optPBE-vdW run on cubic antiperovskite Ca₃SnO finished: unit cell volume = 113.3 Å³, number of formula units Z = 1
EAM (force field) run on Ti₂Pt in I4/mmm, #139 finished: volume of the unit cell = 101.6 Å³, number of formula units Z = 2
r2SCAN meta-GGA run on Sc₆SeO₁₂ in R3̄, #148 finished: volume of the unit cell (hexagonal axes, Z = 3) = 623.6 Å³
SevenNet-0 (machine-learned potential) run on Hf₃ZrS₈ in Pmm2, #25 finished: unit-cell volume (12 atoms) = 245.9 Å³
MEAM (force field) run on 27R-SiC in R3m finished: volume of the unit cell (hexagonal axes, 54 atoms) = 559.0 Å³
SevenNet-l3i5 (machine-learned potential) run on CaMnPb₂ in I4̄m2, #119 finished: unit cell volume = 428.2 Å³, number of formula units Z = 4, volume per atom = 26.77 Å³
DFT (PBE) run on defect chalcopyrite zinc gallium sulfide finished: unit cell volume (Z = 2) = 302.2 Å³
DFT (PBEsol) run on ScAgZn₂ in Fm3̄m, #225 finished: unit-cell volume (Z = 4) = 254.7 Å³
DFT (PBEsol) run on HgZnS₂ in R3m, #160 finished: unit-cell volume (hexagonal axes) = 266.5 Å³, number of atoms in the cell = 12
HSE12s+SOC run on Sr₂Ir in I4/mcm, #140 finished: unit cell volume (Z = 4) = 362.1 Å³, volume per atom = 30.18 Å³
DFT (PBEsol) run on C11b moly disilicide finished: unit cell volume = 79.88 Å³, number of formula units Z = 2
BEEF-vdW run on Hf4Sn2Bi3Sb3 in Fmm2 finished: conventional cell volume (Z = 4) = 1231 Å³
r²SCAN+SOC run on Hf2AlSiGe in Imm2 finished: unit cell volume = 170.8 Å³, number of formula units Z = 2
r²SCAN+rVV10 run on GeSbTe in P3̄m1, #164 finished: volume of the conventional unit cell = 174.7 Å³, number of atoms in the cell = 6
OFR2 run on Cd₄As₂I₃ in Pa3̄, #205 finished: unit cell volume (72 atoms) = 2190 Å³
r2SCAN meta-GGA run on ScNb2O6 in P21/c finished: unit-cell volume = 213.8 Å³, number of formula units Z = 2